{"compound": "Ge₆Nb₁₀P", "space_group": "P3̄1m, no. 162", "method": "r2SCAN", "E_hull [meV per atom]": 0.0, "atomization energy per atom [eV atom⁻¹]": 5.98, "total density of states (TDOS) at EF [per eV per atom]": 0.51, "bare Sommerfeld coefficient [mJ/(mol K²)]": 20.2, "ρ_calc [g cm⁻³]": 8.27}